First-principles data

Calculations on WCu₃Se₅ [#147] with r²SCAN+rVV10 yield a unit cell volume (72 atoms) of 1427 Å³.

Calculations on Ca2VO4 [Cmce] with r²SCAN yield a cell volume of 330.4 Å³ and a number of formula units Z of 4.

With Stillinger-Weber (force field), we obtain for Zn2SeTe [P-4m2] a cell volume V of 102.6 Å³ and a number of atoms in the cell of 4.

Calculations on AgZn2GaSe4 [I-4] with r²SCAN yield a conventional cell volume (Z = 2) of 380.3 Å³.